Calculated properties

Formula & Space group & Functional & Result \\
\hline
Ge1 Pt3 W2 & Cm & PET-OMAD-S (machine-learned potential) & unit cell volume (12 atoms) 179.7 Å³; volume per atom 14.97 Å³ \\
Sr3AsBi & Pm-3m & r²SCAN+SOC & unit cell volume 201.2 Å³; number of atoms in the cell 5; volume per atom 40.25 Å³ \\
Mn2 O6 Sn1 & Pbcn & r²SCAN & unit cell volume (Z = 4) 357.1 Å³ \\
As1 Ga4 In3 P6 & R3m & GFN1-xTB (tight binding) & unit cell volume (hexagonal axes, 42 atoms) 1002 Å³ \\
Hg2 Ni3 O8 Te1 & P2/c & r²SCAN+U & unit cell volume (Z = 2) 383.3 Å³; volume per atom 13.69 Å³ \\
Rb2NbCl3F & Immm & MACE-MPA-0 (machine-learned potential) & unit cell volume 381.1 Å³; number of formula units Z 2 \\
fluorite-type CuAl2 & - & GGA-PBEsol & unit cell volume 187.8 Å³; number of formula units Z 4; volume per atom 15.65 Å³ \\
AsTe & Fm-3m & PET-OMat-S (machine-learned potential) & unit cell volume 208.2 Å³; number of formula units Z 4; volume per atom 26.03 Å³ \\
ordered Sn0.4Ge0.2Si0.4 & Imm2 & r²SCAN & unit cell volume (20 atoms) 522.3 Å³; volume per atom 26.11 Å³ \\
B1 Si3 Ti5 & P63/mcm & r²SCAN & unit cell volume 250.9 Å³; number of formula units Z 2; volume per atom 13.94 Å³ \\
Cs1 H1 Sn1 & Ama2 & r²SCAN & unit cell volume 413.4 Å³; number of atoms in the cell 12 \\
H2 Ti1 Zr1 & Pmmm & GGA-PBEsol & unit cell volume 44.63 Å³; number of formula units Z 1; volume per atom 11.16 Å³ \\
Au1 La2 Si2 Zn1 & P-6m2 & HSEsol & unit cell volume (6 atoms) 135.1 Å³; volume per atom 22.52 Å³ \\
Cu1 La1 O1 Se1 & P4/nmm & r²SCAN & unit cell volume 145.1 Å³; number of formula units Z 2; volume per atom 18.14 Å³ \\
Sr6PbO8 & Fm-3m & MACE-MPA-0 (machine-learned potential) & unit cell volume (60 atoms) 1089 Å³ \\
Bi1 Cs1 Mg1 Se3 & P21/m & r²SCAN+rVV10 & unit cell volume (12 atoms) 404.2 Å³; volume per atom 33.68 Å³ \\
Mg2HfBiO6 & R3 & r²SCAN & unit cell volume (hexagonal axes) 357.6 Å³; number of atoms in the cell 30 \\
Sr2YIrO6 & P21/c & r²SCAN & unit cell volume 274.6 Å³; number of atoms in the cell 20; volume per atom 13.73 Å³ \\
Ge1 Hf2 O8 Si1 & I-4 & GGA-PBE & unit cell volume 247.5 Å³; number of formula units Z 2 \\
Ca1 O6 Sr1 Zr2 & Cmmm & r²SCAN & unit cell volume (20 atoms) 271.8 Å³ \\
Na1 Nb1 O3 & Amm2 & GGA-PBEsol & unit cell volume 123.5 Å³; number of formula units Z 2 \\
Ag4 Ga4 Mg1 & C2/m & r²SCAN & unit cell volume (18 atoms) 320.6 Å³ \\
Al8 Ru1 & I4/mmm & r²SCAN+SOC & unit cell volume 273.9 Å³; number of atoms in the cell 18 \\
Hf2 Y1 Zr1 & Pmm2 & PET-MAD-S 1.6 (machine-learned potential) & unit cell volume (Z = 1) 98.49 Å³ \\